DFT results

According to DFT-r2SCAN, chalcopyrite AgAlS2 (I-42d) has a shear modulus of 20.5 GPa, a Young's modulus of 56.1 GPa, a Poisson ratio of 0.37, a density of 3.89 g/cm³, a hydrostatic bulk modulus of 70.1 GPa and a universal anisotropy index of 0.65. Experimentally, it has a density of 3.94 g/cm³ (chalcopyrite).